{"formula": "orthorhombic EuPtAl3", "sg": "Fmm2", "xc": "DFT (PBEsol)", "remark": "another spin order may be lower", "magnetic moment per formula unit [μB]": 6.89}
{"formula": "VPd5", "sg": "Cmmm", "xc": "hybrid DFT (HSE06)", "remark": "other calculations of this phase find no net moment", "total magnetic moment per formula unit [μB]": 1.59}
{"formula": "brezinaite (Cr3S4)", "sg": "C2/m", "xc": "DFT (PBEsol)", "remark": "not the ground state", "net moment [μB per formula unit]": 9.42}
{"formula": "tetragonal Mn3Fe3Co2Pd2", "sg": "P4mm", "xc": "DFT (PBEsol)", "remark": "another spin order may be lower", "net magnetic moment [μB per formula unit]": 19.31}
{"formula": "ScVF6", "sg": "Fm-3m", "xc": "rSCAN", "remark": "other calculations of this phase find no net moment", "total magnetic moment per formula unit [μB]": 2.0}
{"formula": "FeF3", "sg": "P2221", "xc": "r2SCAN+U", "net magnetic moment [μB/formula unit]": 0.00}
{"formula": "orthorhombic La7Pt9Bi2", "sg": "Cmmm", "xc": "DFT (PBE)", "magnetic moment [μB/formula unit]": 0.00}
{"formula": "tetragonal Ti3NbRu3Co", "sg": "P4mm", "xc": "hybrid DFT (HSE06)", "remark": "another spin order may be lower", "total spin moment [μB/formula unit]": 1.95}
{"formula": "tetragonal RuVNi2Si8", "sg": "P4/mmm", "xc": "DFT (PBE)", "remark": "another spin order may be lower", "net magnetic moment per formula unit [μB]": 1.67}
{"formula": "RuIr3", "sg": "Pm-3m", "xc": "DFT (PBE)", "magnetic moment [μB/formula unit]": 0.00}
{"formula": "B2 CuTi", "sg": "Pm-3m", "xc": "WC", "remark": "doubtful", "total magnetic moment [μB/formula unit]": 0.85}
{"formula": "tetragonal Sr5Sn3", "sg": "I4/mcm", "xc": "DFT (r2SCAN)", "total spin moment per formula unit [μB]": 0.00}
{"formula": "monoclinic Rb2ThO3", "sg": "C2/m", "xc": "hybrid DFT (HSE06)", "total spin moment [μB/formula unit]": 0.00}
{"formula": "monoclinic Ba2GeSe4", "sg": "P2_1/m", "xc": "r2SCAN+rVV10", "total magnetic moment [μB per formula unit]": 0.00}
{"formula": "orthorhombic Li3Ca2", "sg": "Fdd2", "xc": "DFT (r2SCAN)", "total spin moment per formula unit [μB]": 0.00}
{"formula": "tetragonal MnCo3", "sg": "P4/mmm", "xc": "revPBE", "total spin moment [μB per formula unit]": 8.66}
{"formula": "orthorhombic Ba5Ti4CrO15", "sg": "Cmmm", "xc": "PBE+U", "remark": "another spin order may be lower", "net magnetic moment per formula unit [μB]": 2.20}
{"formula": "RbLiMn2Br6", "sg": "C2/c", "xc": "r2SCAN+U+rVV10", "magnetic moment [μB per formula unit]": 0.00}
{"formula": "orthorhombic HfSe5", "sg": "Cmcm", "xc": "rev-vdW-DF2", "net magnetic moment [μB/formula unit]": 0.00}
{"formula": "trigonal Ni2Al2Si", "sg": "P3m1", "xc": "DFT (r2SCAN)", "net magnetic moment [μB/formula unit]": 0.00}
{"formula": "monoclinic Li4Ti3Cr5O16", "sg": "Cm", "xc": "DFT (r2SCAN)", "total spin moment [μB per formula unit]": 14.0}
{"formula": "cubic Cs2AgSbF6", "sg": "Fm-3m", "xc": "DFT (r2SCAN)", "net moment [μB per formula unit]": 0.00}
{"formula": "monoclinic W2Re2S4Te3Se", "sg": "Pm", "xc": "vdW-DF", "magnetic moment per formula unit [μB]": 0.01}
{"formula": "rhombohedral KNaCd2H6", "sg": "R32", "xc": "DFT (r2SCAN)", "total magnetic moment [μB per formula unit]": 0.00}
{"formula": "monoclinic Na4AuPu3S8", "sg": "C2/m", "xc": "DFT (r2SCAN)", "magnetic moment [μB/formula unit]": 13.61}
{"formula": "trigonal BaTaNbO6", "sg": "P-3", "xc": "DFT (PBEsol)", "magnetic moment per formula unit [μB]": 0.00}
{"formula": "NiAs-type palladium monotelluride", "xc": "r2SCAN+rVV10", "net moment per formula unit [μB]": 0.00}
{"formula": "Sc17RuMo2SbO36", "sg": "P1", "xc": "DFT (r2SCAN)", "magnetic moment per formula unit [μB]": 0.00}
{"formula": "Ni2MnGa", "sg": "Fm-3m", "xc": "RPBE", "total spin moment per formula unit [μB]": 4.2}
{"formula": "hexagonal NaLi3Sr4As4", "sg": "P6_3mc", "xc": "r2SCAN+rVV10", "net moment per formula unit [μB]": 0.00}
{"formula": "spinel ZnCr2Se4", "xc": "DFT (PBEsol)", "remark": "in its own antiferromagnetic order", "net moment per formula unit [μB]": 0.00}
{"formula": "orthorhombic In2Te3 (indium(III) telluride)", "sg": "Imm2", "xc": "r2SCAN+rVV10", "total magnetic moment [μB/formula unit]": 0.00}